[WC] rhombohedral FeLaO3 (remark: other calculations of this phase find no net moment): net magnetic moment = 3.85 μB/formula unit
[PBE] AgCNi3 in Pm-3m: net magnetic moment = 0.00 μB/formula unit
[r²SCAN] ScYSi2O7 in P2/c: net magnetic moment = 0.00 μB/formula unit
[r²SCAN] WTiO5 in Cm: net magnetic moment = 0.00 μB/formula unit
[r²SCAN+rVV10] ZnCs2S2 in Ibam: net magnetic moment = 0.00 μB/formula unit
[r²SCAN+U+rVV10] WCsCl6 in R-3: net magnetic moment = 0.00 μB/formula unit
[PBEsol] CoGe in Pm-3m: net magnetic moment = 0.69 μB/formula unit
[r²SCAN+rVV10] Np3K2RbS8 in Cm: net magnetic moment = 8.00 μB/formula unit
[PBE] Zn3IrBa2As4 in C2/m: net magnetic moment = 0.00 μB/formula unit
[PBEsol+SOC] CuAs2O6 in P-1 (remark: another spin order may be lower): net magnetic moment = 1.00 μB/formula unit
[r²SCAN] LaScMn2Si2C in Cm: net magnetic moment = 0.05 μB/formula unit
[r²SCAN] FeCoB in Ima2: net magnetic moment = 3.7 μB/formula unit
[r²SCAN] NbTi6Gd9O28 in P1 (remark: the magnetic order is undecided): net magnetic moment = 7.00 μB/formula unit
[r²SCAN] Ti2Zr2ScN4 in C2/m: net magnetic moment = 0.00 μB/formula unit
[HSE06] Cu2AgPSe4 in P-42m: net magnetic moment = 0.00 μB/formula unit
[r²SCAN] Cu4ThY in Imm2: net magnetic moment = 0.00 μB/formula unit
[r²SCAN] W3TaHf2 in P-3m1: net magnetic moment = 0.00 μB/formula unit
[mBEEF] Al2Ir3Mn in P-3m1 (remark: other calculations of this phase find no net moment): net magnetic moment = 4.23 μB/formula unit
[r²SCAN+U] NbCr4Ni3O12 in P1 (remark: the magnetic order is undecided): net magnetic moment = 5.0 μB/formula unit
[r²SCAN] Cu2MoNbTi2 in P4mm: net magnetic moment = 0.00 μB/formula unit
[r²SCAN+U] La2NiO4 in P42/ncm: net magnetic moment = 0.00 μB/formula unit
[r²SCAN] InNdO3 perovskite (remark: 4f moments left out): net magnetic moment = 0.00 μB/formula unit
[PBEsol] TcNbTi4 in C2/m: net magnetic moment = 0.00 μB/formula unit
[r²SCAN] Ga4As2O9 in P-4n2: net magnetic moment = 0.00 μB/formula unit